With DFT (r2SCAN), we obtain for HfTaNb₂C₃N in P4/mmm, #123 a net moment of 0.00 μB/formula unit.

With hybrid DFT (HSE06), we obtain for CrMn2Se3 in C2/m (remark: another spin order may be lower) a net moment of 1.00 μB/formula unit.

Calculations on K₂LiOs₂O₆ in R-3, #148 with DFT (PBE) (remark: another spin order may be lower) yield a net moment of 1.01 μB/formula unit.

Calculations on A-type Eu₂O₃ in P-3m1, #164 with DFT (PBEsol) yield a net moment of 12.0 μB/formula unit.

With DFT (r2SCAN), we obtain for LaAcF₆ in Fm-3m, #225 a net moment of 0.00 μB/formula unit.

Calculations on Mo₂O₅ in I-4, #82 with DFT (r2SCAN) (remark: the magnetic order is undecided) yield a net moment of 0.2 μB/formula unit.

With DFT (r2SCAN), we obtain for VFeRuAl in F-43m, #216 a net moment of 0.00 μB/formula unit.

Calculations on Mg₃ZnTe₄ in P-43m, #215 with HSEsol yield a net moment of 0.00 μB/formula unit.

Calculations on LiSrP in P-62m, #189 with DFT (PBE) yield a net moment of 0.00 μB/formula unit.

With DFT (r2SCAN), we obtain for Co₄PtNi in P6/mmm, #191 a net moment of 9.13 μB/formula unit.

With optB86b-vdW, we obtain for Bi₂MnTe₄ in R-3m, #166 (remark: in its own antiferromagnetic order) a net moment of 0.00 μB/formula unit.

Calculations on Li₂CoF₅ in C2/m, #12 with r2SCAN+U yield a net moment of 0.00 μB/formula unit.